compound; symmetry; method; unit-cell volume [Å³]; number of atoms in the cell
Tl5In3Se8; P-42m; r2SCAN+rVV10; 447.5; 16